Calculated properties

formula; symmetry; theory; remark; result
FeI4; No. 121; HSE06+D3(BJ); doubtful: it relaxed to a cell whose proportions differ from the given one's by over 8%; "conventional cell volume (10 atoms) 359.1 Å³; volume per atom 35.91 Å³"
Mg5GaAl2; No. 63; r2SCAN; -; unit cell volume (32 atoms) 637.4 Å³
zinc-blende gallium(III) phosphide; -; PBEsol; -; unit-cell volume (Z = 4) 160.6 Å³
Ti3NbC4; No. 221; r2SCAN; -; "cell volume 83.52 Å³; number of formula units Z 1"
wurtzite cadmium(II) sulfide; No. 186; optB86b-vdW; -; volume of the unit cell (Z = 2) 101.8 Å³
Sc3InN4; No. 166; PBEsol; -; "cell volume V (hexagonal axes) 275.6 Å³; number of formula units Z 3"
WCr2Si6; No. 21; PBEsol; -; "unit cell volume 220.6 Å³; number of atoms in the cell 18"
LaAu2PdGa2; P-3m1; r2SCAN; -; volume of the unit cell (Z = 1) 119.8 Å³
TaPt2Ni; No. 139; PBEsol; -; "cell volume V 114.3 Å³; number of formula units Z 2; volume per atom 14.28 Å³"
Gd4C2H2Se; R-3m; HSE06; -; "unit cell volume (hexagonal axes, Z = 3) 471.7 Å³; volume per atom 17.47 Å³"
C15b YMgNi4; -; r2SCAN; -; "cell volume (Z = 4) 334.8 Å³; volume per atom 13.95 Å³"
Fe2Co2PtNi; No. 164; PBEsol; -; "cell volume V 69.83 Å³; number of atoms in the cell 6"
L12 CrPt3; No. 221; HSE06; -; "conventional cell volume (4 atoms) 59.17 Å³; volume per atom 14.79 Å³"
PdPt2Co3O6; No. 12; SevenNet-0 (machine-learned potential); -; volume of the unit cell (24 atoms) 280.8 Å³
Gd3VO7; C2221; r2SCAN; -; "volume of the unit cell 579.9 Å³; number of formula units Z 4; volume per atom 13.18 Å³"
cadmium(II) telluride; No. 194; r2SCAN; -; "volume of the unit cell 113.9 Å³; number of formula units Z 2; volume per atom 28.47 Å³"
CaTi2O4; No. 63; r2SCAN; -; "cell volume V 298.8 Å³; number of formula units Z 4"
strontium hafnium sulfide; No. 140; HSE06; -; "unit cell volume 465.6 Å³; number of formula units Z 4; volume per atom 23.28 Å³"
RbAgMoO4; No. 11; r2SCAN; -; "volume of the conventional unit cell (Z = 2) 270.6 Å³; volume per atom 19.33 Å³"
W2MoSi6; C222; PBEsol; -; "cell volume (18 atoms) 239.3 Å³; volume per atom 13.30 Å³"
Ba2MgAl7; No. 115; revTPSS; -; volume of the unit cell (Z = 1) 237.5 Å³
Na5Bi2; No. 166; r2SCAN; -; "conventional cell volume (hexagonal axes) 597.9 Å³; number of formula units Z 3; volume per atom 28.47 Å³"
Ca5Au2; C2/c; PET-OMAD-S (machine-learned potential); -; "volume of the unit cell (28 atoms) 853.4 Å³; volume per atom 30.48 Å³"
YAlSi; No. 109; r²SCAN+SOC; -; volume of the conventional unit cell (Z = 4) 243.5 Å³